We ran DFT (r2SCAN) on Sc₃Ge₅ (space group Fdd2) and found that its real permittivity ε′ at 633 nm is 2.8 and its imaginary part of the dielectric constant at a wavelength of 633 nm is 25.

When ZrTaN (space group P4/nmm) is calculated with DFT (r2SCAN), the real permittivity ε′ at 633 nm is -5.8 and the imaginary part of the dielectric constant at a wavelength of 633 nm is 18.

When BaLaCoO₄ (space group Cm) is calculated with r2SCAN+U, the real permittivity ε′ at 633 nm is 3.4 and the imaginary part of the dielectric constant at a wavelength of 633 nm is 2.0.

When HfAuIn₂ (space group P4/mmm) is calculated with DFT (r2SCAN), the real permittivity ε′ at 633 nm is 4.3 and the imaginary part of the dielectric constant at a wavelength of 633 nm is 29.

When La₂Ni₅Si₄ (space group Fmmm) is calculated with DFT (r2SCAN), the real permittivity ε′ at 633 nm is 2.7 and the imaginary part of the dielectric constant at a wavelength of 633 nm is 12.

We ran DFT (r2SCAN) on AgGa₃Al₆ (space group Cmc2₁) and found that its real permittivity ε′ at 633 nm is -42 and its imaginary part of the dielectric constant at a wavelength of 633 nm is 27.

We ran DFT (r2SCAN) on MoNi5Zn4 (space group P4/mmm) and found that its real permittivity ε′ at 633 nm is -7.8 and its imaginary part of the dielectric constant at a wavelength of 633 nm is 21.

We ran DFT (r2SCAN) on Sc₃PdAl₃Si₂ (space group P6̄2m) and found that its real permittivity ε′ at 633 nm is 9.7 and its imaginary part of the dielectric constant at a wavelength of 633 nm is 22.